* tetragonal Y$_2$HfN$_3$ (I4/mmm, #139), point defect Ta$_{Y}$, 1 in 10: DFT (r2SCAN) substitution energy E$_{sub}$ 1.94 eV
* tetragonal TiNb$_8$ (I4/mmm, #139), point defect Mo$_{Nb}$ (next to 6 Nb and 2 Ti), 1 in 24: GAM substitution energy E$_{sub}$ -0.18 eV
* rhombohedral CdIn$_4$As$_4$Se (R3m, #160), point defect S$_{As}$ (site 1 of 4), 1 in 16: WC (remark: doubtful: it includes the strain energy of another functional's geometry) substitution energy E$_{sub}$ -0.43 eV
* Ti2AlN (P63/mmc), Pb substituting for Ti, 1 in 16: PET-MAD-S 1.6 (machine-learned potential) substitution energy E$_{sub}$ 4.94 eV
* tetragonal CsLiCl$_2$ (P4/nmm, #129), point defect Te$_{Cl}$ (6-fold site), 1 in 16: SevenNet-l3i5 (machine-learned potential) substitution energy E$_{sub}$ 3.24 eV
* tetragonal Ti$_5$Co$_4$Pd (P4/mmm, #123), point defect Ru$_{Co}$ (13-fold site), 1 in 16: DFT (r2SCAN) (remark: doubtful) substitution energy E$_{sub}$ -0.74 eV
* Sc2PdAu (P4/mmm), Lu substituting for Sc, 1 in 16: DFT (r2SCAN) substitution energy E$_{sub}$ -0.03 eV
* orthorhombic La$_2$Ir$_5$Ni$_5$ (Pmmm, #47), point defect Cu$_{Ir}$ (next to 4 Ir and 4 Ni), 1 in 10: r2SCAN-L (remark: doubtful: it includes the strain energy of another functional's geometry) substitution energy E$_{sub}$ 0.58 eV
* GaAl3B2As6 (P3m1), Ge substituting for As (site 3 of 6), 1 in 24: DFT (PBEsol) substitution energy E$_{sub}$ 1.55 eV
* orthorhombic vanadium monoselenide (Cmcm, #63), point defect Nb$_{V}$, 1 in 16: WC (remark: doubtful: it includes the strain energy of another functional's geometry) substitution energy E$_{sub}$ 0.70 eV
* Hg2SSe (I-42d), Bi substituting for Se, 1 in 10: AM05 (remark: doubtful: it includes the strain energy of another functional's geometry) substitution energy E$_{sub}$ 1.63 eV
* tetragonal SrAl$_2$Te$_4$ (P4/nbm, #125), point defect Mg$_{Al}$ (site 2 of 2), 1 in 8: PET-OMat-S+D3(BJ) (machine-learned potential) substitution energy E$_{sub}$ -0.13 eV
* La6RhSb2 (P31m), Bi substituting for Sb, 1 in 6: PET-OMAD-S (machine-learned potential) substitution energy E$_{sub}$ 0.59 eV
* WMoS3Se (Pmc21), Br substituting for S (site 3 of 3), 1 in 12: DFT (PBEsol) (remark: doubtful: it includes the strain energy of another functional's geometry) substitution energy E$_{sub}$ 1.60 eV
* In3Ga3B2As8 (Pm), Si substituting for In (site 1 of 3), 1 in 6: r2SCAN+D3(BJ)-ATM (remark: doubtful) substitution energy E$_{sub}$ 1.00 eV
* 2H-tungsten diselenide, point defect Al$_{W}$, 1 in 8: r2SCAN-L (remark: doubtful: it includes the strain energy of another functional's geometry) substitution energy E$_{sub}$ 2.33 eV